Computed values

AgGaSeS (space group Cc)
functional: self-consistent phonons (a learned potential corrected by r2SCAN, on DFT's structure as the potential relaxed it when warm)
onset temperature of phonon stability (SCPH, ML potential corrected to r²SCAN): 0.0 K
lattice anharmonicity σ at room temperature (SCPH with an r²SCAN-corrected force field, zero-point effects omitted): 0.27
static ω of the softest cell-doubling phonon (T = 300 K, SCPH, r²SCAN-corrected ML potential): 27 cm⁻¹
static SCPH frequency of the lowest zone-center optical mode at room temperature using an r2SCAN-corrected MLIP: 28 cm⁻¹
static frequency of the softest zone-centre optic mode, when that mode is polar, from SCPH at room temperature using an r²SCAN-corrected interatomic potential: 28 cm⁻¹
lowest static phonon frequency in the supercell at room temperature (SCPH, r2SCAN-corrected potential): 26 cm⁻¹